Computed values

1. BEuLiO$_{3}$ (C2/m): HSE06 calculated bandgap 1.97 eV
2. CoNiPd$_{2}$ (P$\bar{6}$m2): r2SCAN (remark: doubtful: it includes the strain energy of another functional's geometry) E$_{f}$ 0.09 eV/atom
3. Li$_{14}$O$_{14}$Pb$_{3}$Rb$_{2}$ (Immm), point defect $\mathrm{V_{Pb}}$, Wyckoff site 4i, x = 0, y = 0, z = 0.23: r²SCAN with HSE06 band edges transition level ε(3+/2+) measured from the VBM 0.07 eV, transition level ε(3+/2+) measured down from the CBM 3.35 eV, transition level ε(2+/+) measured from the VBM 0.97 eV, transition level ε(2+/+) measured down from the CBM 2.45 eV, transition level ε(+/0) measured from the VBM 1.35 eV, transition level ε(+/0) measured down from the CBM 2.07 eV
4. CsKCdF4 (I4mm): HSE06 calculated direct band gap 6.92 eV, calculated electronic band gap E$_{g}$ with SOC included 6.00 eV
5. Au$_{2}$MnZn$_{8}$ (Immm): r2SCAN Fermi-level DOS including spin-orbit effects 0.29 per eV per atom
6. BiCl$_{6}$Tb (C2): r²SCAN+rVV10 V/N 30.5 A^3/atom
7. RbSbSeTe (R3m): B3PW91 calculated direct band gap 2.247 eV
8. CuPd2Cl6 (C2/c): r²SCAN+U+rVV10 net magnetic moment μ 0.00 μB per atom
9. B$_{2}$GaRh$_{5}$Ti$_{2}$ (P4/mbm): r2SCAN ρλ figure of merit along the worst transport axis 85.6 ×10⁻¹⁶ Ω m²
10. Cu$_{2}$GeSe$_{3}$ (Cc): r²SCAN with spin–orbit coupling (remark: The undoped crystal's own electrons and holes change the coefficient by 10 μV/K or more up to 10¹⁹ per cm³ at 300 K, up to 10²⁰ at 600 K and up to 10²⁰ at 900 K, and the second set's often at heavier doping and lower temperature too. Those values, of which some even have their sign reversed, hang on the gap, and on giving electrons and holes the same relaxation time. r2SCAN usually makes a gap too narrow. HSE06 gives these bands a gap of 0.42 eV) σ/τ (undoped, best-conducting axis, 300 K) 0.94 ×10¹⁸ per Ω m s, σ/τ (undoped, best-conducting axis, 600 K) 4.1 ×10¹⁸ per Ω m s, σ/τ (undoped, best-conducting axis, 900 K) 9.7 ×10¹⁸ per Ω m s, undoped electrical conductivity normalised by relaxation time τ (second principal axis, 300 K) 0.33 ×10¹⁸ per Ω m s, undoped electrical conductivity normalised by relaxation time τ (second principal axis, 600 K) 1.8 ×10¹⁸ per Ω m s, undoped electrical conductivity normalised by relaxation time τ (second principal axis, 900 K) 4.5 ×10¹⁸ per Ω m s
11. sapphire (Al$_{2}$O$_{3}$), $\mathrm{Hf_{Al}}$–$\mathrm{Si_{Al}}$ pair: PBE0 (remark: Hf_Al–Si_Al(-4) can rearrange into a lower defect; some electrons of Hf_Al–Si_Al(-4) may be the host's own) transition level ε(2−/4−) measured from the VBM 8.22 eV
12. B$_{6}$BrK$_{3}$O$_{10}$ (R3m): r²SCANh cell parameter a 10.094 Å, lattice parameter c 8.847 Å; vs experiment: a = 10.115, c = 8.859 Å (single crystal)